Computed values

Task: estimate the PBEsol+DMFT result for A15 Nb3Ga [#223].
Answer: largest paramagnetic-state d-shell local moment at long times 0.168 Bohr magnetons, largest instantaneous d-electron local moment 1.735 Bohr magnetons and m*/m_band 1.136

Q: What does PBEsol+DMFT give for Pb2FeBiO6 [Fm-3m]?
A: The largest paramagnetic-state d-shell local moment at long times is 4.515 Bohr magnetons and the largest instantaneous d-electron local moment is 4.568 Bohr magnetons.

Q: What does PBEsol+DMFT give for hexagonal YRu3AlSn [#194]?
A: The largest paramagnetic-state d-shell local moment at long times is 0.276 Bohr magnetons, the largest instantaneous d-electron local moment is 1.516 Bohr magnetons and the m*/m_band is 1.331.

Q: What does PBEsol+DMFT give for Fe5Si7 [I4mm] (-1% biaxial strain in the (001) plane)?
A: The largest paramagnetic-state d-shell local moment at long times is 0.366 Bohr magnetons, the largest instantaneous d-electron local moment is 1.666 Bohr magnetons and the m*/m_band is 1.448.